Simulation summary

## Sr<sub>2</sub>Rh<sub>3</sub>Ga (space group R-3m, rhombohedral)
r²SCAN results
real dielectric function ε<sub>1</sub>(633 nm): -2.7
Im(ε) at 633 nm: 22

## HfNb2Au6 (space group R-3m)
r²SCAN results
real dielectric function ε<sub>1</sub>(633 nm): -6.1
Im(ε) at 633 nm: 34

## Y<sub>2</sub>Pd<sub>6</sub>Si (space group R-3m, rhombohedral)
r²SCAN results
real dielectric function ε<sub>1</sub>(633 nm): 4.8
Im(ε) at 633 nm: 22

## TmCu2Ge2 (space group I4/mmm, #139)
r²SCAN results
real dielectric function ε<sub>1</sub>(633 nm): -1.9
Im(ε) at 633 nm: 16